Q: What does r²SCAN give for Pd2Ti2Hf (space group No. 139)?
A: The ħω_p is 4.24 eV, the rms band velocity at the Fermi level is 4.39 ×10⁵ m/s, the electrical resistivity times electron MFP is 12.7 ×10⁻¹⁶ Ω m², the lowest Drude plasma frequency is 2.81 eV, the maximum plasma frequency is 4.79 eV and the resistivity × MFP along the best axis is 10.1 ×10⁻¹⁶ Ω m².

Q: What does r²SCAN give for Sr3Cu4Sn4 (space group Immm)?
A: The ħω_p is 3.88 eV, the rms band velocity at the Fermi level is 6.07 ×10⁵ m/s, the electrical resistivity times electron MFP is 20.3 ×10⁻¹⁶ Ω m², the lowest Drude plasma frequency is 3.05 eV, the maximum plasma frequency is 4.39 eV and the resistivity × MFP along the best axis is 16.2 ×10⁻¹⁶ Ω m².

Task: estimate the r²SCAN result for Zn16IrSc2 (space group No. 160).
Answer: ħω_p 3.22 eV, rms band velocity at the Fermi level 3.90 ×10⁵ m/s, electrical resistivity times electron MFP 20.5 ×10⁻¹⁶ Ω m², lowest Drude plasma frequency 3.01 eV, maximum plasma frequency 3.61 eV and resistivity × MFP along the best axis 17.4 ×10⁻¹⁶ Ω m²

Task: estimate the r²SCAN result for Pt2YGe (space group No. 63).
Answer: ħω_p 3.65 eV, rms band velocity at the Fermi level 5.28 ×10⁵ m/s, electrical resistivity times electron MFP 21.0 ×10⁻¹⁶ Ω m², lowest Drude plasma frequency 2.87 eV, maximum plasma frequency 4.68 eV and resistivity × MFP along the best axis 13.1 ×10⁻¹⁶ Ω m²